First-principles data

## Sc2VIr5C2 (P4/mbm, no. 127)
DFT-PBE results
net magnetic moment: 0.00 μB/formula unit